## orthorhombic Ta₃GeN (Cmcm)
r2SCAN meta-GGA results
enthalpy of formation: -0.70 eV atom⁻¹

## monoclinic AgAsSe₃ (P2₁)
r2SCAN+rVV10 results
enthalpy of formation: -0.07 eV atom⁻¹

## monoclinic InNaAg₂I₄ (P2/m)
r2SCAN meta-GGA results
enthalpy of formation: -0.73 eV atom⁻¹

## Nb2SnSiAs2 (P21/m), 2 + 2 superlattice
r2SCAN meta-GGA results
enthalpy of formation: -0.38 eV atom⁻¹

## rhombohedral GaV₂C (R-3m)
OFR2 results
remark: doubtful: it includes the strain energy of another functional's geometry
enthalpy of formation: -0.53 eV atom⁻¹

## tetragonal CuPt₃La₂Si₄ (P-4m2)
r2SCAN meta-GGA results
enthalpy of formation: -1.06 eV atom⁻¹

## tetragonal In₄AuZr₅ (P4/mmm)
r2SCAN meta-GGA results
enthalpy of formation: -0.46 eV atom⁻¹

## tetragonal Al₂CuSbTe₂ (I-4m2)
r2SCAN+rVV10 results
enthalpy of formation: -0.33 eV atom⁻¹

## trigonal Li₂AgNa₃Sb₂ (P3m1)
PET-OMat-S (machine-learned potential) results
enthalpy of formation: -0.42 eV atom⁻¹

## orthorhombic Re₂U
r2SCAN meta-GGA results
enthalpy of formation: 0.00 eV atom⁻¹

## monoclinic Co₅Cr (Cm)
r2SCAN meta-GGA results
enthalpy of formation: 0.17 eV atom⁻¹

## MoAlB4 (P6/mmm)
HSE06 hybrid DFT results
enthalpy of formation: -0.18 eV atom⁻¹

## InAlO3 (Pmn21)
r2SCAN meta-GGA results
enthalpy of formation: -2.26 eV atom⁻¹

## cubic strontium hexaboride (Pm-3m)
vdW-DF3-opt2 results
enthalpy of formation: -0.47 eV atom⁻¹
observed: formation enthalpy -50.4 kcal/mol, or -0.312 eV/atom (298 K)

## cubic GaCuNiRu (F-43m)
LAK results
enthalpy of formation: -0.09 eV atom⁻¹

## orthorhombic Ga₂Ca₅Sb₆ (Pbam)
r2SCAN+rVV10 results
enthalpy of formation: -0.92 eV atom⁻¹

## orthorhombic Ir₂Ti₄Si₃Ge (Immm)
DFT (PBEsol) results
enthalpy of formation: -0.90 eV atom⁻¹

## pyrite-type palladium diarsenide
r2SCAN meta-GGA results
enthalpy of formation: -0.35 eV atom⁻¹

## tetragonal InCsSe (P4/nmm)
SCAN results
enthalpy of formation: -0.71 eV atom⁻¹

## orthorhombic NiLa₂Sb (Amm2)
r2SCAN+rVV10 results
enthalpy of formation: -0.75 eV atom⁻¹

## monoclinic Zr₄HfO (C2/c)
r2SCAN meta-GGA results
enthalpy of formation: -1.00 eV atom⁻¹

## orthorhombic FeMnB₃ (Cmcm)
r2SCAN meta-GGA results
enthalpy of formation: -0.29 eV atom⁻¹

## trigonal Co₂Mg₃La₉ (P-3m1)
r2SCAN meta-GGA results
enthalpy of formation: -0.03 eV atom⁻¹

## CoIrAg (I4mm)
PET-OMat-S (machine-learned potential) results
enthalpy of formation: 0.26 eV atom⁻¹